Simulation summary

B1 PbTe / LAK / unit-cell volume (Z = 4) 300.0 Å³